Simulation summary

formula; symmetry; theory; result
Sr2Au7Ga12; P-3; r²SCAN; "average Bader volume of Sr 18.8 Å³; average Bader volume of Au 25.4 Å³; average Bader volume of Ga 16.2 Å³"
C18H28MnN6O2S2; P-1; r2SCAN+rVV10; "average Bader volume of N 14.7 Å³; average Bader volume of H 6.0 Å³; average Bader volume of Mn 10.2 Å³; average Bader volume of C 9.9 Å³; average Bader volume of O 15.6 Å³; average Bader volume of S 32.6 Å³"
Bi2Cs3Ga; Ibam; r2SCAN+rVV10; "average Bader volume of Cs 43.9 Å³; average Bader volume of Ga 22.3 Å³; average Bader volume of Bi 57.5 Å³"
C10H8N6O7; P-1; r2SCAN+rVV10; "average Bader volume of C 8.5 Å³; average Bader volume of H 4.4 Å³; average Bader volume of O 15.8 Å³; average Bader volume of N 10.8 Å³"
Au2CuSr2; C2/m; r²SCAN; "average Bader volume of Sr 20.4 Å³; average Bader volume of Cu 20.9 Å³; average Bader volume of Au 34.5 Å³"
Zn(NO3)2; Pa-3; r²SCAN; "average Bader volume of Zn 9.4 Å³; average Bader volume of N 5.7 Å³; average Bader volume of O 13.4 Å³"
Cl6CsHgRh; P312; r2SCAN+rVV10; "average Bader volume of Cs 38.6 Å³; average Bader volume of Hg 20.4 Å³; average Bader volume of Rh 13.1 Å³; average Bader volume of Cl 29.9 Å³"
CeLi2NaSb2; P-3m1; r²SCAN; "average Bader volume of Na 9.6 Å³; average Bader volume of Li 4.0 Å³; average Bader volume of Ce 24.2 Å³; average Bader volume of Sb 52.0 Å³"
Sm2As4O9; P-1; r²SCAN; "average Bader volume of Sm 15.0 Å³; average Bader volume of As 18.6 Å³; average Bader volume of O 14.1 Å³"
NiSi3Sr2; Pmm2; r²SCAN; "average Bader volume of Sr 19.3 Å³; average Bader volume of Ni 20.6 Å³; average Bader volume of Si 24.6 Å³"
Gd2S3-type Sc2O3; Pnma; r²SCAN; "average Bader volume of Sc 8.2 Å³; average Bader volume of O 11.7 Å³"
defect chalcopyrite CdGa2Te4; I-4; r2SCAN+rVV10; "average Bader volume of Cd 24.1 Å³; average Bader volume of Ga 18.2 Å³; average Bader volume of Te 40.8 Å³"